MgTiZnGa in Pmmm by SCAN+rVV10 => cell volume (4 atoms) 62.77 Å³
TaW in Pm-3m by MACE-MPA-0 (machine-learned potential) => unit cell volume 34.17 Å³, number of atoms in the cell 2
inverse spinel CuGa2O4 in Imma by HSE06 => unit-cell volume (28 atoms) 285.9 Å³
CoPdNi2 in P4/mmm by EAM (force field) => unit-cell volume (4 atoms) 48.47 Å³, volume per atom 12.12 Å³
tetragonal Cs$_{2}$Pb$_{2}$Br$_{5}$Cl in I4/mmm by PBEsol => unit-cell volume 791.8 Å³, number of formula units Z 2
monoclinic CuPtO$_{4}$ in P2$_{1}$/c by r²SCAN+U => volume of the conventional unit cell 123.6 Å³, number of formula units Z 2
orthorhombic Ruddlesden–Popper La$_{4}$Ni$_{3}$O$_{10}$ in Cmce by r²SCAN => volume of the conventional unit cell (Z = 4) 828.2 Å³
RbCdF2Br in P4mm by PBEsol => volume of the conventional unit cell 120.1 Å³, number of atoms in the cell 5, volume per atom 24.02 Å³
triclinic BeCd$_{3}$HgTe$_{5}$ in P1 by r²SCAN => conventional cell volume 322.5 Å³, number of formula units Z 1, volume per atom 32.25 Å³
Pt2Zn2Si in P-3m1 by PBEsol => cell volume V 77.11 Å³, number of formula units Z 1
hexagonal Sn$_{3}$P$_{4}$ in P6$_{3}$/m by PBEsol => unit-cell volume 403.0 Å³, number of formula units Z 2
monoclinic LiYI$_{4}$ in P2/m by r²SCAN+D3(BJ) => unit-cell volume (Z = 1) 223.0 Å³
alpha-Ca$_{3}$N$_{2}$ by r²SCAN+rVV10 => unit-cell volume 1469 Å³, number of atoms in the cell 80, volume per atom 18.36 Å³
orthorhombic SrHf$_{2}$O$_{5}$ in Fddd by r²SCAN => volume of the conventional unit cell 1751 Å³, number of atoms in the cell 128, volume per atom 13.68 Å³
rhombohedral Hf$_{8}$C$_{5}$ in R-3m by PET-MAD-S 1.6 (machine-learned potential) => unit cell volume (hexagonal axes) 591.2 Å³, number of formula units Z 3, volume per atom 15.16 Å³
Ru2Cu4Si in Cm by r²SCAN => unit cell volume 1698 Å³, number of atoms in the cell 140